Simulation summary

1. ordered Ga0.5Al0.5I2 (Pnna, orthorhombic): a calculation of effective masses (r2SCAN on HSE06's structure, without spin-orbit coupling) conduction-band density of states effective mass 1.08 m0, hole density-of-states effective mass 5.93 m0, direction-averaged hole mass 5.65 m0, minimum energy separation to the next conduction band for states near the CBM 0.00 eV, m*e along the lightest axis 0.57 m0, effective electron mass mn* in the direction of largest mass 2.20 m0
2. ZnCN2 (I-4m2): a calculation of effective masses (r2SCAN on HSE06's structure, without spin-orbit coupling) conduction-band density of states effective mass 0.67 m0, hole density-of-states effective mass 2.37 m0, direction-averaged hole mass 0.92 m0, minimum energy separation to the next conduction band for states near the CBM 3.26 eV, m*e along the lightest axis 0.59 m0, effective electron mass mn* in the direction of largest mass 0.90 m0